Calculated properties

Calculations on a (101)-oriented surface of Nb₂OsB₂ (P4/mnc, No. 128) with RPBE yield an adsorption energy of atomic oxygen at the GGA-RPBE level of -1.48 eV.